{"compound": "AuCuPd2Sc4", "space_group": "R-3m", "method": "r2SCAN", "ΔE_hull [meV per atom]": 11, "E_coh [eV per atom]": 4.68, "DOS at the Fermi level [per eV per atom]": 0.69, "Sommerfeld constant without mass enhancement [mJ/(mol K²)]": 12.96, "theoretical density [g/cc]": 7.51, "ΔEf with SOC [eV per atom]": -0.742}
{"compound": "In4MgTe8Y3", "space_group": "R-3m", "method": "r2SCAN+rVV10", "ΔE_hull [meV per atom]": 53, "E_coh [eV per atom]": 3.84, "DOS at the Fermi level [per eV per atom]": 0.21, "Sommerfeld constant without mass enhancement [mJ/(mol K²)]": 8.0, "theoretical density [g/cc]": 5.77, "ΔEf with SOC [eV per atom]": -0.995}
{"compound": "Ir4Nb3Ti", "space_group": "P4/mmm", "method": "r2SCAN", "ΔE_hull [meV per atom]": 5, "E_coh [eV per atom]": 7.25, "DOS at the Fermi level [per eV per atom]": 0.69, "Sommerfeld constant without mass enhancement [mJ/(mol K²)]": 13.04, "theoretical density [g/cc]": 14.57, "ΔEf with SOC [eV per atom]": -0.681}
{"compound": "Ag2Au", "space_group": "Cmcm", "method": "r2SCAN", "ΔE_hull [meV per atom]": 7, "E_coh [eV per atom]": 3.11, "DOS at the Fermi level [per eV per atom]": 0.27, "Sommerfeld constant without mass enhancement [mJ/(mol K²)]": 1.92, "theoretical density [g/cc]": 13.13, "ΔEf with SOC [eV per atom]": -0.056}
{"compound": "Li3Ni2O6Pt", "space_group": "C2/m", "method": "r2SCAN+U", "ΔE_hull [meV per atom]": 4, "DOS at the Fermi level [per eV per atom]": 0.48, "Sommerfeld constant without mass enhancement [mJ/(mol K²)]": 13.6, "theoretical density [g/cc]": 6.56, "ΔEf with SOC [eV per atom]": -1.502}
{"compound": "La5TeZn2", "space_group": "I4/mcm", "method": "r2SCAN", "ΔE_hull [meV per atom]": 43, "E_coh [eV per atom]": 3.71, "DOS at the Fermi level [per eV per atom]": 0.98, "Sommerfeld constant without mass enhancement [mJ/(mol K²)]": 18.56, "theoretical density [g/cc]": 6.43, "ΔEf with SOC [eV per atom]": -0.596}
{"compound": "V2RhPt", "space_group": "P4/mmm", "method": "r2SCAN", "ΔE_hull [meV per atom]": 16, "E_coh [eV per atom]": 5.66, "DOS at the Fermi level [per eV per atom]": 0.76, "Sommerfeld constant without mass enhancement [mJ/(mol K²)]": 7.20, "theoretical density [g/cc]": 12.01, "ΔEf with SOC [eV per atom]": -0.545}
{"compound": "In2MoTi5", "space_group": "I4/mmm", "method": "r2SCAN", "ΔE_hull [meV per atom]": 22, "E_coh [eV per atom]": 4.45, "DOS at the Fermi level [per eV per atom]": 0.59, "Sommerfeld constant without mass enhancement [mJ/(mol K²)]": 11.20, "theoretical density [g/cc]": 6.60}
{"compound": "In5Sc6Zr", "space_group": "Immm", "method": "r2SCAN", "ΔE_hull [meV per atom]": 51, "E_coh [eV per atom]": 3.94, "DOS at the Fermi level [per eV per atom]": 0.76, "Sommerfeld constant without mass enhancement [mJ/(mol K²)]": 21.5, "theoretical density [g/cc]": 5.71}
{"compound": "HoAl3", "space_group": "R-3m", "method": "r2SCAN", "ΔE_hull [meV per atom]": 0.0, "DOS at the Fermi level [per eV per atom]": 0.27, "Sommerfeld constant without mass enhancement [mJ/(mol K²)]": 2.56, "theoretical density [g/cc]": 5.41, "expt.": "HoAl3 (hexagonal): density 5.372 g/cm³ (X-ray density)"}
{"compound": "Ni5PSn", "space_group": "P4/mmm", "method": "r2SCAN", "ΔE_hull [meV per atom]": 0.0, "E_coh [eV per atom]": 4.62, "DOS at the Fermi level [per eV per atom]": 0.62, "Sommerfeld constant without mass enhancement [mJ/(mol K²)]": 10.29, "theoretical density [g/cc]": 8.66, "ΔEf with SOC [eV per atom]": -0.346}
{"compound": "CrNi6Zn", "space_group": "P4/mmm", "method": "r2SCAN", "ΔE_hull [meV per atom]": 2, "E_coh [eV per atom]": 4.17, "DOS at the Fermi level [per eV per atom]": 0.90, "Sommerfeld constant without mass enhancement [mJ/(mol K²)]": 16.88, "theoretical density [g/cc]": 8.91}
{"compound": "Bi3Eu5", "space_group": "P63/mcm", "method": "r2SCAN+rVV10", "ΔE_hull [meV per atom]": 10, "E_coh [eV per atom]": 3.52, "DOS at the Fermi level [per eV per atom]": 0.28, "Sommerfeld constant without mass enhancement [mJ/(mol K²)]": 5.28, "theoretical density [g/cc]": 8.34, "ΔEf with SOC [eV per atom]": -1.053}
{"compound": "B3Nb4Sn", "space_group": "P63/mmc", "method": "r2SCAN", "ΔE_hull [meV per atom]": 91, "E_coh [eV per atom]": 6.53, "DOS at the Fermi level [per eV per atom]": 0.23, "Sommerfeld constant without mass enhancement [mJ/(mol K²)]": 4.24, "theoretical density [g/cc]": 7.58, "ΔEf with SOC [eV per atom]": -0.589}
{"compound": "AlCu2", "space_group": "Cmcm", "method": "r2SCAN", "ΔE_hull [meV per atom]": 14, "E_coh [eV per atom]": 4.01, "DOS at the Fermi level [per eV per atom]": 0.23, "Sommerfeld constant without mass enhancement [mJ/(mol K²)]": 1.65, "theoretical density [g/cc]": 6.90}
{"compound": "Au2BiSn", "space_group": "R3m", "method": "r2SCAN+rVV10", "ΔE_hull [meV per atom]": 73, "E_coh [eV per atom]": 3.41, "DOS at the Fermi level [per eV per atom]": 0.43, "Sommerfeld constant without mass enhancement [mJ/(mol K²)]": 4.08, "theoretical density [g/cc]": 12.32, "ΔEf with SOC [eV per atom]": 0.029}
{"compound": "PtZr5", "space_group": "Cm", "method": "r2SCAN", "ΔE_hull [meV per atom]": 82, "E_coh [eV per atom]": 6.03, "DOS at the Fermi level [per eV per atom]": 1.19, "Sommerfeld constant without mass enhancement [mJ/(mol K²)]": 16.80, "theoretical density [g/cc]": 8.18, "ΔEf with SOC [eV per atom]": -0.335}
{"compound": "C15Ce12Re5", "space_group": "P-62m", "method": "r2SCAN", "ΔE_hull [meV per atom]": 0.0, "E_coh [eV per atom]": 6.64, "DOS at the Fermi level [per eV per atom]": 0.68, "Sommerfeld constant without mass enhancement [mJ/(mol K²)]": 50.9, "theoretical density [g/cc]": 8.50, "ΔEf with SOC [eV per atom]": -0.396}
{"compound": "Ba3CuIn2", "space_group": "C2/c", "method": "r2SCAN", "ΔE_hull [meV per atom]": 70, "E_coh [eV per atom]": 2.81, "DOS at the Fermi level [per eV per atom]": 0.75, "Sommerfeld constant without mass enhancement [mJ/(mol K²)]": 10.62, "theoretical density [g/cc]": 5.09}
{"compound": "Au2PrSi2", "space_group": "I4/mmm", "method": "r2SCAN", "remark": "4f levels left out", "ΔE_hull [meV per atom]": 0.0, "DOS at the Fermi level [per eV per atom]": 0.24, "Sommerfeld constant without mass enhancement [mJ/(mol K²)]": 2.85, "theoretical density [g/cc]": 10.22, "ΔEf with SOC [eV per atom]": -0.657}
{"compound": "AsSe2Zr6", "space_group": "Pnnm", "method": "r2SCAN", "ΔE_hull [meV per atom]": 0.0, "E_coh [eV per atom]": 5.75, "DOS at the Fermi level [per eV per atom]": 0.71, "Sommerfeld constant without mass enhancement [mJ/(mol K²)]": 15.03, "theoretical density [g/cc]": 7.09}
{"compound": "Mo4Ti2V3", "space_group": "P-3m1", "method": "r2SCAN", "ΔE_hull [meV per atom]": 44, "E_coh [eV per atom]": 5.18, "DOS at the Fermi level [per eV per atom]": 1.04, "Sommerfeld constant without mass enhancement [mJ/(mol K²)]": 22.05, "theoretical density [g/cc]": 7.85}
{"compound": "Ag10LaZn2", "space_group": "Fmmm", "method": "r2SCAN", "ΔE_hull [meV per atom]": 16, "E_coh [eV per atom]": 2.84, "DOS at the Fermi level [per eV per atom]": 0.36, "Sommerfeld constant without mass enhancement [mJ/(mol K²)]": 11.0, "theoretical density [g/cc]": 9.31}
{"compound": "Ir4Mg", "space_group": "I4/m", "method": "r2SCAN", "ΔE_hull [meV per atom]": 76, "E_coh [eV per atom]": 6.20, "DOS at the Fermi level [per eV per atom]": 0.56, "Sommerfeld constant without mass enhancement [mJ/(mol K²)]": 6.65, "theoretical density [g/cc]": 18.28, "ΔEf with SOC [eV per atom]": -0.152}